Computed values

Crystal, Symmetry, Case, Method, Average nearest-neighbor distance [Å], z_max − z_min of the slab's atomic positions [Å], Minimum distance between any two atoms [Å]
Ti2RhN(11-20) slab, R-3m, t_film = 8.7 Å, DFT (r2SCAN), 2.171, 7.325, 1.974